Computed values

r2SCAN+rVV10 predicts that Br₆Cs₂GaSc (Fm3̄m, No. 225) has a magnetic moment of 0.00 μB/formula unit.
r2SCAN+U+rVV10 predicts that Cl₆MnTl₂V (Fm3̄m, No. 225) has a total magnetic moment of 8.0 μB per formula unit.
HSE06 predicts that Bi₂ClHoO₄ (P4/mmm, No. 123) (remark: other calculations of this phase find no net moment) has a net magnetic moment of 4.0 μB/formula unit.
r2SCAN gives LiNa₃O₁₂P₄ (C2, No. 5) a net moment of 0.00 μB/formula unit.
r2SCAN gives B₂O₅PdSr (P1, No. 1) a total magnetic moment of 0.00 μB/formula unit.
r2SCAN gives TiMoN2 (Pnma) a total magnetic moment per formula unit of 0.00 μB.
PBE predicts that N₂V₂Zr (P4̄2₁m, No. 113) has a total spin moment per formula unit of 0.00 μB.
r2SCAN+rVV10 predicts that Zn3Al (P63/mmc) has a total spin moment of 0.00 μB per formula unit.
PBE predicts that Ni₇Ru (Im3̄m, No. 229) (remark: another spin order may be lower) has a total magnetic moment per formula unit of 4.23 μB.
optB88-vdW predicts that Ca₂CoNiO₂ (I4̄2m, No. 121) (remark: another spin order may be lower) has a total magnetic moment of 1.02 μB per formula unit.
r2SCAN+U predicts that V6Si2O13 (P-1) (remark: the magnetic order is undecided) has a total spin moment per formula unit of 0.00 μB.
r2SCAN gives NaCa3SiS3 (P-42m) a magnetic moment of 0.00 μB per formula unit.